{"compound": "Ga2AsP(001)–Li interface", "method": "r²SCAN", "specific interfacial energy [J m⁻²]": -2.69}
{"compound": "SiGe(001)–La3Sn7 interface", "method": "r²SCAN", "specific interfacial energy [J m⁻²]": 0.11}
{"compound": "AlN(000-1)–Sc3CoC4 interface", "method": "r²SCAN", "specific interfacial energy [J m⁻²]": 1.87}
{"compound": "GaN(0001)–Hf5Ge3 interface", "method": "r²SCAN", "specific interfacial energy [J m⁻²]": 1.18}
{"compound": "Si(111)–NiSi interface, with Te segregation", "method": "r²SCAN", "specific interfacial energy [J m⁻²]": 1.27}
{"compound": "3C-SiC(110)–TiN interface", "method": "r²SCAN", "specific interfacial energy [J m⁻²]": 1.61}
{"compound": "PdSi on α-Ga2O3(11-20)", "method": "r²SCAN", "specific interfacial energy [J m⁻²]": -0.93}
{"compound": "4H-SiC(0001)–ZrNi2Ga interface", "method": "r²SCAN", "specific interfacial energy [J m⁻²]": 1.44}
{"compound": "SiGe(110)–HfRu interface", "method": "r²SCAN", "specific interfacial energy [J m⁻²]": 0.94}
{"compound": "AlGaN2(10-10)–YSi interface", "method": "r²SCAN", "specific interfacial energy [J m⁻²]": 0.89}
{"compound": "InAs(001)–CuAl2 interface", "method": "r²SCAN", "specific interfacial energy [J m⁻²]": 0.70}
{"compound": "AlGaSb2(110)–Er interface", "method": "r²SCAN", "specific interfacial energy [J m⁻²]": -1.83}
{"compound": "GaP(001)–Ti2Ga interface", "method": "r²SCAN", "specific interfacial energy [J m⁻²]": 0.04}
{"compound": "InGaP2(110)–ZrGe interface", "method": "r²SCAN", "specific interfacial energy [J m⁻²]": 0.26}
{"compound": "Rh on AlAs(110)", "method": "r²SCAN", "specific interfacial energy [J m⁻²]": -0.130}
{"compound": "AlP(001)–Pd3P interface", "method": "r²SCAN", "specific interfacial energy [J m⁻²]": 0.66}
{"compound": "InAs(001)–TiPt8 interface", "method": "r²SCAN", "specific interfacial energy [J m⁻²]": 0.32}
{"compound": "β-Ga2O3(100)–Pt2Ga3 interface", "method": "r²SCAN", "specific interfacial energy [J m⁻²]": 1.19}
{"compound": "TiNi on β-Ga2O3(010)", "method": "r²SCAN", "specific interfacial energy [J m⁻²]": -2.17}
{"compound": "c-BN(001)–Ti2Pd interface", "method": "r²SCAN", "specific interfacial energy [J m⁻²]": 2.95}
{"compound": "GaN(0001)–K interface", "method": "r²SCAN", "specific interfacial energy [J m⁻²]": 1.96}
{"compound": "AlGaN2(10-10)–ScH2 interface", "method": "r²SCAN", "specific interfacial energy [J m⁻²]": 0.62}
{"compound": "AlGaN2(0001)–TiIr interface", "method": "r²SCAN", "specific interfacial energy [J m⁻²]": 0.53}
{"compound": "AlGaN2(000-1)–Ag interface", "method": "r²SCAN", "specific interfacial energy [J m⁻²]": 2.09}
{"compound": "Si(001)–Be interface", "method": "r²SCAN", "specific interfacial energy [J m⁻²]": 1.56}
{"compound": "HfPt3 on GaP(001)", "method": "r²SCAN", "specific interfacial energy [J m⁻²]": 1.22}
{"compound": "InAlP2(001)–NiSi interface", "method": "r²SCAN", "specific interfacial energy [J m⁻²]": 1.11}
{"compound": "Si(111)–Zr3Si2 interface", "method": "r²SCAN", "specific interfacial energy [J m⁻²]": 0.77}
{"compound": "H-terminated diamond(110)–Nb3Os interface", "method": "r²SCAN", "specific interfacial energy [J m⁻²]": 1.93}
{"compound": "Si(110)–SrVO3 interface", "method": "r²SCAN", "specific interfacial energy [J m⁻²]": -2.31}
{"compound": "AlN(0001)–Zr interface", "method": "r²SCAN", "specific interfacial energy [J m⁻²]": 0.13}
{"compound": "InAlP2(001)–V interface", "method": "r²SCAN", "specific interfacial energy [J m⁻²]": -0.32}